Simulation summary

NaAcFeH₆ (P3m1), neutral Ac-site vacancy (VAc), 54-atom cell, from the pure elements by PBEsol → formation energy 5.13 eV
SrCo6S8 (R-3) by r2SCAN → average Bader charge of Sr 1.56 e, average Bader charge of Co 0.71 e, average Bader charge of S -0.73 e
ZrSe₂S (P2₁/m), carriers: both by HSE06 → p-type Fermi surface complexity factor calculated with the HSE06 hybrid functional 3.6, assured hole Fermi surface complexity factor (HSE06) 3.6, smallest HSE06 direct gap between the top two valence bands near the band edge 0.02 eV, electron–hole directional contrast (HSE06) 77.4, larger of the average electron and hole effective masses in HSE06 1.66 m_e
CsBa₂PuO₅ (Immm) by HSE06 → computed band-gap energy 2.70 eV
AgAsP₂Se₆ (R-3) by HSE06 → computed direct band gap 1.92 eV, computed band gap with SOC 1.80 eV
In0.1875Al0.1875Ga0.625As/MgS on In0.1875Al0.1875Ga0.625As(110) by HSE06+SOC (remark: this method failed a lab check: barrier for electrons) → conduction band offset of MgS with respect to In₀.₁₈₇₅Al₀.₁₈₇₅Ga₀.₆₂₅As 0.571 eV
Pt (111) grown on Cu₂SiS₃ (010) by r²SCAN+rVV10 (remark: this method failed a lab check: work of separation) → separation work 2.12 J m-2
Sr₄AsBiO (I4mm), on the lattice of Sr4SbBiO by r²SCAN+D3(BJ)-ATM → minimum optical phonon frequency ω_min at the Γ point (imaginary modes negative) 59.87 cm-1, ε∞ (isotropic average) 7.368, directionally averaged long-wavelength refractive index 2.715
LaRu₂ (100) grown on TiAl (001) by r²SCAN+rVV10 → separation work 4.67 J m-2, shortest distance across the interface 2.46 Å, contact potential difference (CPD) -0.95 eV
SrAgIO₆ (P312) by r2SCAN → net magnetization 0.00 μ_B/atom
Bi₂SeS₂ (Immm) by HSE06+SOC → undoped conductivity σ divided by scattering time τ at 300 K 0.00077 ×10¹⁸ per Ω m s, undoped conductivity σ divided by scattering time τ at 600 K 0.12 ×10¹⁸ per Ω m s, undoped conductivity σ divided by scattering time τ at 900 K 0.87 ×10¹⁸ per Ω m s
MnRh₂Al₃ (P4/mmm), -1.5% biaxial strain in the (001) plane by r2SCAN → minimum optical phonon frequency ω_min at the Γ point (imaginary modes negative) 120.6 cm-1